First-principles data

## Mo5P4 (I4/m)
DFT-r2SCAN results
4d-projected electron count per Mo site in the occupied bands: 5.4
E_F-referenced center of mass of the occupied Mo 4d partial DOS: -3.25 eV
3p-projected electron count per P site in the occupied bands: 3.4
E_F-referenced center of mass of the occupied P 3p partial DOS: -4.42 eV

## Sc2FeIr5B2 (P4/mbm)
DFT-r2SCAN results
3d-projected electron count per Sc site in the occupied bands: 1.9
E_F-referenced center of mass of the occupied Sc 3d partial DOS: -3.18 eV
3d-projected electron count per Fe site in the occupied bands: 6.4
E_F-referenced center of mass of the occupied Fe 3d partial DOS: -3.94 eV
5d-projected electron count per Ir site in the occupied bands: 7.9
E_F-referenced center of mass of the occupied Ir 5d partial DOS: -3.69 eV

## kappa-AlF₃
DFT-r2SCAN results
3p-projected electron count per Al site in the occupied bands: 0.5
DOS-weighted average of E − E_VBM over occupied Al 3p states: -3.69 eV
2p-projected electron count per F site in the occupied bands: 5.7
DOS-weighted average of E − E_VBM over occupied F 2p states: -2.09 eV

## TlSbF4 (P21/c)
DFT-r2SCAN results
6s-projected electron count per Tl site in the occupied bands: 1.9
DOS-weighted average of E − E_VBM over occupied Tl 6s states: -2.39 eV
6p-projected electron count per Tl site in the occupied bands: 0.4
DOS-weighted average of E − E_VBM over occupied Tl 6p states: -3.40 eV
5s-projected electron count per Sb site in the occupied bands: 1.6
DOS-weighted average of E − E_VBM over occupied Sb 5s states: -5.30 eV

## orthorhombic OsEu₃O₇ (Cmcm)
DFT-r2SCAN results
5d-projected electron count per Eu site in the occupied bands: 1.1
E_F-referenced center of mass of the occupied Eu 5d partial DOS: -3.71 eV
4f-projected electron count per Eu site in the occupied bands: 6.3
E_F-referenced center of mass of the occupied Eu 4f partial DOS: -1.25 eV
5d-projected electron count per Os site in the occupied bands: 5.2
E_F-referenced center of mass of the occupied Os 5d partial DOS: -4.70 eV

## tetragonal Ag₂Rb₃Br₇ (I4/mmm)
r2SCAN+rVV10 results
4p-projected electron count per Rb site in the occupied bands: 6.0
E_F-referenced center of mass of the occupied Rb 4p partial DOS: -9.90 eV
4d-projected electron count per Ag site in the occupied bands: 9.6
E_F-referenced center of mass of the occupied Ag 4d partial DOS: -3.80 eV
4p-projected electron count per Br site in the occupied bands: 5.6
E_F-referenced center of mass of the occupied Br 4p partial DOS: -1.96 eV

## orthorhombic Zn₄RhNiLa₂ (Amm2)
DFT-r2SCAN results
5d-projected electron count per La site in the occupied bands: 2.7
E_F-referenced center of mass of the occupied La 5d partial DOS: -2.43 eV
4f-projected electron count per La site in the occupied bands: 0.2
E_F-referenced center of mass of the occupied La 4f partial DOS: -1.58 eV
3d-projected electron count per Ni site in the occupied bands: 9.0
E_F-referenced center of mass of the occupied Ni 3d partial DOS: -1.83 eV

## cubic CdLi₂Ge (Fm3̄m)
DFT-r2SCAN results
4d-projected electron count per Cd site in the occupied bands: 10
E_F-referenced center of mass of the occupied Cd 4d partial DOS: -9.28 eV
4s-projected electron count per Ge site in the occupied bands: 1.7
E_F-referenced center of mass of the occupied Ge 4s partial DOS: -8.11 eV
4p-projected electron count per Ge site in the occupied bands: 3.9
E_F-referenced center of mass of the occupied Ge 4p partial DOS: -2.17 eV

## monoclinic CaVO₅As (P2₁)
DFT-r2SCAN results
3d-projected electron count per V site in the occupied bands: 3.2
DOS-weighted average of E − E_VBM over occupied V 3d states: -2.97 eV
4s-projected electron count per As site in the occupied bands: 0.5
DOS-weighted average of E − E_VBM over occupied As 4s states: -11.89 eV
4p-projected electron count per As site in the occupied bands: 1.2
DOS-weighted average of E − E_VBM over occupied As 4p states: -8.29 eV

## triclinic NH₄Ge₃O₈B (P1̄)
DFT-r2SCAN results
2p-projected electron count per N site in the occupied bands: 4.2
DOS-weighted average of E − E_VBM over occupied N 2p states: -6.99 eV
1s-projected electron count per H site in the occupied bands: 0.5
DOS-weighted average of E − E_VBM over occupied H 1s states: -7.02 eV
4s-projected electron count per Ge site in the occupied bands: 0.5
DOS-weighted average of E − E_VBM over occupied Ge 4s states: -7.80 eV

## monoclinic Mn₉W₂Sc (C2)
DFT-r2SCAN results
3d-projected electron count per Sc site in the occupied bands: 2.0
E_F-referenced center of mass of the occupied Sc 3d partial DOS: -1.96 eV
5d-projected electron count per W site in the occupied bands: 5.2
E_F-referenced center of mass of the occupied W 5d partial DOS: -2.15 eV
3d-projected electron count per Mn site in the occupied bands: 5.7
E_F-referenced center of mass of the occupied Mn 3d partial DOS: -3.02 eV

## monoclinic ordered Ca₃BiAs₀.₅P₀.₅ (P2₁/c)
r2SCAN+rVV10 results
4p-projected electron count per As site in the occupied bands: 5.0
DOS-weighted average of E − E_VBM over occupied As 4p states: -1.43 eV
3p-projected electron count per P site in the occupied bands: 5.0
DOS-weighted average of E − E_VBM over occupied P 3p states: -1.58 eV

## hexagonal In₇Ag₁₂Ba₂ (P6̄)
DFT-r2SCAN results
5p-projected electron count per In site in the occupied bands: 2.5
E_F-referenced center of mass of the occupied In 5p partial DOS: -2.80 eV

## MoPd6Sn (P4/mmm)
DFT-r2SCAN results
4d-projected electron count per Mo site in the occupied bands: 5.0
E_F-referenced center of mass of the occupied Mo 4d partial DOS: -2.85 eV
4d-projected electron count per Pd site in the occupied bands: 9.3
E_F-referenced center of mass of the occupied Pd 4d partial DOS: -3.29 eV
5s-projected electron count per Sn site in the occupied bands: 1.4
E_F-referenced center of mass of the occupied Sn 5s partial DOS: -8.02 eV

## trigonal SnYCsBr₆ (P312)
r2SCAN+rVV10 results
4p-projected electron count per Br site in the occupied bands: 5.4
DOS-weighted average of E − E_VBM over occupied Br 4p states: -2.12 eV

## Mg17Zn11Al (Cm)
DFT-r2SCAN results
3d-projected electron count per Zn site in the occupied bands: 10
E_F-referenced center of mass of the occupied Zn 3d partial DOS: -7.67 eV
3p-projected electron count per Al site in the occupied bands: 3.7
E_F-referenced center of mass of the occupied Al 3p partial DOS: -3.06 eV

## trigonal Bi₂KCs₂Br₉ (P3̄m1)
r2SCAN+rVV10 results
5p-projected electron count per Cs site in the occupied bands: 6.0
DOS-weighted average of E − E_VBM over occupied Cs 5p states: -7.11 eV
3p-projected electron count per K site in the occupied bands: 6.0
DOS-weighted average of E − E_VBM over occupied K 3p states: -13.23 eV
6s-projected electron count per Bi site in the occupied bands: 2.0
DOS-weighted average of E − E_VBM over occupied Bi 6s states: -9.48 eV

## orthorhombic RhMg₂ (Cmcm)
DFT-r2SCAN results
4d-projected electron count per Rh site in the occupied bands: 9.0
E_F-referenced center of mass of the occupied Rh 4d partial DOS: -1.96 eV

## tetragonal GaAu₅Mg₂ (I4/mmm)
DFT-r2SCAN results
5d-projected electron count per Au site in the occupied bands: 9.7
E_F-referenced center of mass of the occupied Au 5d partial DOS: -4.96 eV
4s-projected electron count per Ga site in the occupied bands: 1.5
E_F-referenced center of mass of the occupied Ga 4s partial DOS: -6.53 eV
4p-projected electron count per Ga site in the occupied bands: 2.8
E_F-referenced center of mass of the occupied Ga 4p partial DOS: -3.99 eV

## monoclinic C₂H₆BaN₈O₄ (C2/c)
r2SCAN+rVV10 results
2p-projected electron count per N site in the occupied bands: 3.4
DOS-weighted average of E − E_VBM over occupied N 2p states: -4.71 eV
1s-projected electron count per H site in the occupied bands: 0.4
DOS-weighted average of E − E_VBM over occupied H 1s states: -7.61 eV

## tetragonal Ga₂CuAgSe₄ (I4̄)
DFT-r2SCAN results
4d-projected electron count per Ag site in the occupied bands: 9.8
DOS-weighted average of E − E_VBM over occupied Ag 4d states: -3.59 eV
3d-projected electron count per Cu site in the occupied bands: 9.8
DOS-weighted average of E − E_VBM over occupied Cu 3d states: -1.58 eV
4s-projected electron count per Ga site in the occupied bands: 1.1
DOS-weighted average of E − E_VBM over occupied Ga 4s states: -7.75 eV

## hexagonal AlRhNb (P6₃/mmc)
DFT-r2SCAN results
4d-projected electron count per Nb site in the occupied bands: 4.2
E_F-referenced center of mass of the occupied Nb 4d partial DOS: -2.67 eV
4d-projected electron count per Rh site in the occupied bands: 8.4
E_F-referenced center of mass of the occupied Rh 4d partial DOS: -3.12 eV
3p-projected electron count per Al site in the occupied bands: 2.1
E_F-referenced center of mass of the occupied Al 3p partial DOS: -3.49 eV

## tetragonal In₂RuMgBa (P4/mmm)
DFT-r2SCAN results
5p-projected electron count per Ba site in the occupied bands: 5.9
E_F-referenced center of mass of the occupied Ba 5p partial DOS: -14.40 eV
4d-projected electron count per Ru site in the occupied bands: 7.8
E_F-referenced center of mass of the occupied Ru 4d partial DOS: -2.05 eV
5s-projected electron count per In site in the occupied bands: 1.4
E_F-referenced center of mass of the occupied In 5s partial DOS: -5.50 eV

## hexagonal Mg₆ScCa (P6̄m2)
DFT-r2SCAN results
3d-projected electron count per Sc site in the occupied bands: 2.2
E_F-referenced center of mass of the occupied Sc 3d partial DOS: -0.93 eV